Calculated properties

HfZrSi2O8 (I-4m2) by PBE => cell volume 264.4 Å³, number of formula units Z 2
Ti6ZnTe2 (P-62m) by PET-MAD-S 1.6 (machine-learned potential) => cell volume (9 atoms) 161.2 Å³
Y₃AlN₄ (R3m) by PBEsol => cell volume (hexagonal axes, 24 atoms) 384.5 Å³
MnNbF₆ (P1̄) by r2SCAN+U+rVV10 => cell volume (8 atoms) 109.8 Å³
SrPb₂SiCl₂ (Immm) by r2SCAN+rVV10 => cell volume 369.8 Å³, number of atoms in the cell 12, volume per atom 30.82 Å³
MnRuAl₃ (P4mm) by r2SCAN => cell volume 137.7 Å³, number of formula units Z 2, volume per atom 13.77 Å³
rock-salt scandium arsenide (Fm3̄m) by r2SCAN => cell volume 164.6 Å³, number of atoms in the cell 8
trigonal cesium bismuth bromide by PBEsol => cell volume 531.8 Å³, number of atoms in the cell 14
BaAgIn₂Bi (I4mm) by r2SCAN => cell volume 302.6 Å³, number of formula units Z 2
MgZr₂Ta (Cmmm) by r2SCAN => cell volume (Z = 2) 172.9 Å³
51R-SiC (R3m) by PET-OMat-S (machine-learned potential) => cell volume (hexagonal axes) 1070 Å³, number of atoms in the cell 102
Mg3B2MnO8 (Pmc21) by PBE+U => cell volume (Z = 2) 272.2 Å³